Computed values

- Ti3Au2NiGaAl2 (Amm2, #38): HSE06 conventional cell volume (Z = 2) 278.3 Å³
- RhSn (P213): r2SCAN conventional cell volume (Z = 4) 136.9 Å³, volume per atom 17.11 Å³
- Y-Rh-In compound YRhIn2 (Cmcm, #63): r2SCAN conventional cell volume 346.2 Å³, number of atoms in the cell 16
- TiPtCu2 (P4/mmm): SCAN conventional cell volume (Z = 1) 53.69 Å³
- Al-Ni-Cu compound AlNiCu2 (Pmm2, #25): PBEsol conventional cell volume 46.48 Å³, number of atoms in the cell 4
- AgAuCF6 (P1, #1): r²SCAN+rVV10 conventional cell volume 132.7 Å³, number of formula units Z 1
- aluminium diboride (AlB2) (P6/mmm, #191): r2SCAN conventional cell volume 25.36 Å³, number of formula units Z 1
- PdCd (P4/mmm): r²SCAN+rVV10 conventional cell volume (Z = 1) 33.24 Å³